Within DFT (r2SCAN), intermetallic Ca2Rh2Zn in Immm is found to have a unit cell volume (10 atoms) of 200.2 Å³.
Ag2NiSnS4 (silver nickel tin sulfide) in I-42m was studied in DFT (r2SCAN), where its volume of the conventional unit cell equals 355.0 Å³, its number of formula units Z equals 2 and its volume per atom equals 22.19 Å³.
Within DFT (PBE), Ni4InSi (nickel indium silicide) in P-6m2 is found to have a volume of the unit cell (Z = 1) of 75.30 Å³ and a volume per atom of 12.55 Å³.
LaCo2Ge2 in I4/mmm was studied in DFT (PBEsol), where its cell volume V equals 165.4 Å³ and its number of atoms in the cell equals 10.
Within MACE-MPA-0 (machine-learned potential), LaInSTe in R3m is found to have a unit cell volume (hexagonal axes) of 402.6 Å³, a number of formula units Z of 3 and a volume per atom of 33.55 Å³.
Co3RhSi8 in Pm-3m was studied in DFT (PBEsol), where its unit-cell volume equals 156.7 Å³, its number of atoms in the cell equals 12 and its volume per atom equals 13.06 Å³.
Within r2SCAN+rVV10, Sc(OH)2Br in P21/m is found to have a cell volume (Z = 2) of 135.4 Å³ and a volume per atom of 11.28 Å³.
Within DFT (r2SCAN), ordered Ga0.5Al1.5NP in P3m1 is found to have a unit cell volume of 122.4 Å³ and a number of atoms in the cell of 8.
NaSn2F9 (sodium tin fluoride) in P-3c1 was studied in DFT (r2SCAN), where its conventional cell volume equals 348.0 Å³, its number of formula units Z equals 2 and its volume per atom equals 14.50 Å³.
Within DFT (r2SCAN), Ni5SiAs in P4/mmm is found to have a unit cell volume (Z = 1) of 81.00 Å³.
TiPt7Si5Ge3 in Pm was studied in PET-OMat-S (machine-learned potential), where its unit-cell volume (Z = 1) equals 256.0 Å³.
Within SevenNet-l3i5 (machine-learned potential), Li2MgTiSe4 (lithium magnesium titanium selenide) in I-4 is found to have a unit cell volume (16 atoms) of 409.2 Å³ and a volume per atom of 25.58 Å³.
Ba3GeS2O3 in R3m was studied in DFT (PBEsol), where its cell volume (hexagonal axes) equals 633.3 Å³ and its number of atoms in the cell equals 27.
Ba2ThHfO6 (barium thorium hafnium oxide) in I4/m was studied in DFT (r2SCAN), where its unit cell volume (20 atoms) equals 328.2 Å³ and its volume per atom equals 16.41 Å³.
Within WC, Ir is found to have a unit-cell volume (4 atoms) of 56.78 Å³.
K2ScSbS4 in P2/m was studied in DFT (r2SCAN), where its volume of the conventional unit cell equals 196.3 Å³ and its number of atoms in the cell equals 8.
Within MACE-MPA-0 (machine-learned potential), intermetallic Hf3RuZn2 in P4/mmm is found to have a unit cell volume of 106.0 Å³ and a number of atoms in the cell of 6.
Within DFT (PBEsol), intermetallic NbRu7 in Cmm2 is found to have a unit-cell volume of 220.7 Å³ and a number of atoms in the cell of 16.
MgTaN2 (magnesium tantalum nitride) in P4/mmm was studied in DFT (r2SCAN), where its cell volume (4 atoms) equals 40.54 Å³.
Within MACE-MPA-0 (machine-learned potential), ordered CeP0.5As0.5 in R-3m is found to have a cell volume (hexagonal axes, 12 atoms) of 304.4 Å³ and a volume per atom of 25.37 Å³.
KFe2Cl6 in P-1 was studied in r2SCAN+U+rVV10, where its conventional cell volume (Z = 2) equals 467.5 Å³.
ordered RaHf0.5Ti0.5O3 in Fm-3m was studied in hybrid DFT (HSE06), where its unit cell volume (40 atoms) equals 558.4 Å³.
Within rev-vdW-DF2, B1 ZrN is found to have a conventional cell volume (Z = 4) of 97.10 Å³ and a volume per atom of 12.14 Å³.
NaUO4 (sodium uranium oxide) in R-3m was studied in OFR2, where its volume of the unit cell (hexagonal axes, Z = 3) equals 236.4 Å³ and its volume per atom equals 13.13 Å³.